Simulation summary

r2SCAN meta-GGA run on Sr5Si4 (C2/m, no. 12) finished: formation energy relative to the convex hull = 33 meV per atom, cohesive energy of the solid = 3.56 eV/atom, density of states at the Fermi energy = 0.32 per eV per atom, Sommerfeld parameter γ from the bare DOS at E_F = 6.84 mJ/(mol K²), density ρ = 3.44 g/cc
r2SCAN meta-GGA run on IrPd3Al4 (R3, no. 146) finished: formation energy relative to the convex hull = 40 meV per atom, cohesive energy of the solid = 5.14 eV/atom, density of states at the Fermi energy = 0.39 per eV per atom, Sommerfeld parameter γ from the bare DOS at E_F = 7.44 mJ/(mol K²), density ρ = 8.99 g/cc, energy of formation including the spin-orbit interaction = -0.906 eV/atom
r2SCAN+rVV10 run on NiPdSe4 (P2/m) finished: formation energy relative to the convex hull = 12 meV per atom, cohesive energy of the solid = 3.68 eV/atom, density of states at the Fermi energy = 0.43 per eV per atom, Sommerfeld parameter γ from the bare DOS at E_F = 6.06 mJ/(mol K²), density ρ = 7.02 g/cc
r2SCAN meta-GGA run on Zr2VNi9 (P4/mmm, no. 123) finished: formation energy relative to the convex hull = 68 meV per atom, cohesive energy of the solid = 5.13 eV/atom, density of states at the Fermi energy = 0.35 per eV per atom, Sommerfeld parameter γ from the bare DOS at E_F = 9.8 mJ/(mol K²), density ρ = 8.61 g/cc
r2SCAN meta-GGA run on Ta3GaC2 (P63/mmc, no. 194) finished: formation energy relative to the convex hull = 0.0 meV per atom, cohesive energy of the solid = 7.63 eV/atom, density of states at the Fermi energy = 0.08 per eV per atom, Sommerfeld parameter γ from the bare DOS at E_F = 1.14 mJ/(mol K²), density ρ = 13.44 g/cc, energy of formation including the spin-orbit interaction = -0.637 eV/atom
r2SCAN meta-GGA run on NiPdPtAu (P4mm, no. 99) finished: formation energy relative to the convex hull = 70 meV per atom, cohesive energy of the solid = 4.52 eV/atom, density of states at the Fermi energy = 0.67 per eV per atom, Sommerfeld parameter γ from the bare DOS at E_F = 6.32 mJ/(mol K²), density ρ = 15.77 g/cc, energy of formation including the spin-orbit interaction = -0.049 eV/atom
r2SCAN meta-GGA run on Hf6TaIn5 (Cmmm, no. 65) finished: formation energy relative to the convex hull = 28 meV per atom, cohesive energy of the solid = 5.04 eV/atom, density of states at the Fermi energy = 0.58 per eV per atom, Sommerfeld parameter γ from the bare DOS at E_F = 16.6 mJ/(mol K²), density ρ = 11.94 g/cc, energy of formation including the spin-orbit interaction = -0.202 eV/atom
r2SCAN meta-GGA run on Y4GaSnN (Cmcm, no. 63) finished: formation energy relative to the convex hull = 54 meV per atom, cohesive energy of the solid = 4.97 eV/atom, density of states at the Fermi energy = 0.10 per eV per atom, Sommerfeld parameter γ from the bare DOS at E_F = 1.68 mJ/(mol K²), density ρ = 5.44 g/cc, energy of formation including the spin-orbit interaction = -1.065 eV/atom
r2SCAN meta-GGA run on Mg3Pd4Bi (R-3m) finished: formation energy relative to the convex hull = 29 meV per atom, cohesive energy of the solid = 3.56 eV/atom, density of states at the Fermi energy = 0.28 per eV per atom, Sommerfeld parameter γ from the bare DOS at E_F = 5.36 mJ/(mol K²), density ρ = 8.62 g/cc, energy of formation including the spin-orbit interaction = -0.557 eV/atom
r2SCAN meta-GGA run on Mo2CrB2 (P4/mbm) finished: formation energy relative to the convex hull = 0.0 meV per atom, cohesive energy of the solid = 5.85 eV/atom, density of states at the Fermi energy = 0.44 per eV per atom, Sommerfeld parameter γ from the bare DOS at E_F = 5.20 mJ/(mol K²), density ρ = 8.35 g/cc
r2SCAN+rVV10 run on SbN2Se2 (C2/m, no. 12) finished: formation energy relative to the convex hull = 59 meV per atom, cohesive energy of the solid = 3.66 eV/atom, density of states at the Fermi energy = 0.47 per eV per atom, Sommerfeld parameter γ from the bare DOS at E_F = 5.55 mJ/(mol K²), density ρ = 4.06 g/cc, energy of formation including the spin-orbit interaction = -0.101 eV/atom
r2SCAN meta-GGA run on TiCu2Zn3 (P4/mmm, no. 123) finished: formation energy relative to the convex hull = 22 meV per atom, cohesive energy of the solid = 2.98 eV/atom, density of states at the Fermi energy = 0.32 per eV per atom, Sommerfeld parameter γ from the bare DOS at E_F = 4.50 mJ/(mol K²), density ρ = 7.66 g/cc
r2SCAN meta-GGA run on YGaGe (P3m1, no. 156) finished: formation energy relative to the convex hull = 5 meV per atom, cohesive energy of the solid = 4.34 eV/atom, density of states at the Fermi energy = 0.13 per eV per atom, Sommerfeld parameter γ from the bare DOS at E_F = 0.93 mJ/(mol K²), density ρ = 6.09 g/cc
r2SCAN+rVV10 run on ordered CdSn0.5Ge0.5As2 (I-42m, no. 121) finished: formation energy relative to the convex hull = 43 meV per atom, cohesive energy of the solid = 2.92 eV/atom, density of states at the Fermi energy = 0.04 per eV per atom, Sommerfeld parameter γ from the bare DOS at E_F = 0.40 mJ/(mol K²), density ρ = 5.62 g/cc, energy of formation including the spin-orbit interaction = -0.113 eV/atom
r2SCAN meta-GGA run on Zr8CuAl2 (P4/mmm, no. 123) finished: formation energy relative to the convex hull = 93 meV per atom, cohesive energy of the solid = 5.31 eV/atom, density of states at the Fermi energy = 0.67 per eV per atom, Sommerfeld parameter γ from the bare DOS at E_F = 17.4 mJ/(mol K²), density ρ = 6.07 g/cc
r2SCAN meta-GGA run on CoPd3Zn4 (P4/mmm, no. 123) finished: formation energy relative to the convex hull = 43 meV per atom, cohesive energy of the solid = 3.29 eV/atom, density of states at the Fermi energy = 0.27 per eV per atom, Sommerfeld parameter γ from the bare DOS at E_F = 5.12 mJ/(mol K²), density ρ = 9.82 g/cc
r2SCAN+rVV10 run on Ba3Ce2PaP6 (C2/m, no. 12) finished: formation energy relative to the convex hull = 0.0 meV per atom, cohesive energy of the solid = 5.10 eV/atom, density of states at the Fermi energy = 0.89 per eV per atom, Sommerfeld parameter γ from the bare DOS at E_F = 25.2 mJ/(mol K²), density ρ = 5.34 g/cc, energy of formation including the spin-orbit interaction = -1.478 eV/atom
r2SCAN meta-GGA run on Rh3Zn2 (P4/mmm, no. 123) finished: formation energy relative to the convex hull = 51 meV per atom, cohesive energy of the solid = 4.15 eV/atom, density of states at the Fermi energy = 0.63 per eV per atom, Sommerfeld parameter γ from the bare DOS at E_F = 7.40 mJ/(mol K²), density ρ = 10.89 g/cc
r2SCAN meta-GGA run on LaAu2GaAl (P4/nmm) finished: formation energy relative to the convex hull = 10 meV per atom, cohesive energy of the solid = 4.24 eV/atom, density of states at the Fermi energy = 0.53 per eV per atom, Sommerfeld parameter γ from the bare DOS at E_F = 6.20 mJ/(mol K²), density ρ = 10.04 g/cc, energy of formation including the spin-orbit interaction = -0.825 eV/atom
r2SCAN meta-GGA run on Hf6MnIn2 (P-62m) finished: formation energy relative to the convex hull = 26 meV per atom, cohesive energy of the solid = 5.30 eV/atom, density of states at the Fermi energy = 0.62 per eV per atom, Sommerfeld parameter γ from the bare DOS at E_F = 13.23 mJ/(mol K²), density ρ = 11.83 g/cc, energy of formation including the spin-orbit interaction = -0.170 eV/atom
r2SCAN meta-GGA run on La2PdCu2 (C2/m) finished: formation energy relative to the convex hull = 42 meV per atom, cohesive energy of the solid = 4.36 eV/atom, density of states at the Fermi energy = 0.58 per eV per atom, Sommerfeld parameter γ from the bare DOS at E_F = 6.85 mJ/(mol K²), density ρ = 7.33 g/cc
r2SCAN meta-GGA run on PdCuAg (C2/m, no. 12) finished: formation energy relative to the convex hull = 63 meV per atom, cohesive energy of the solid = 3.66 eV/atom, density of states at the Fermi energy = 0.29 per eV per atom, Sommerfeld parameter γ from the bare DOS at E_F = 2.07 mJ/(mol K²), density ρ = 10.55 g/cc
r2SCAN+rVV10 run on Ag3ThI2Cl6 (C2/m, no. 12) finished: formation energy relative to the convex hull = 78 meV per atom, cohesive energy of the solid = 3.49 eV/atom, density of states at the Fermi energy = 0.57 per eV per atom, Sommerfeld parameter γ from the bare DOS at E_F = 16.1 mJ/(mol K²), density ρ = 4.97 g/cc, energy of formation including the spin-orbit interaction = -1.268 eV/atom
r2SCAN meta-GGA run on Ag6Au5Zn (Immm, no. 71) finished: formation energy relative to the convex hull = 18 meV per atom, cohesive energy of the solid = 3.07 eV/atom, density of states at the Fermi energy = 0.26 per eV per atom, Sommerfeld parameter γ from the bare DOS at E_F = 7.4 mJ/(mol K²), density ρ = 13.73 g/cc, energy of formation including the spin-orbit interaction = -0.081 eV/atom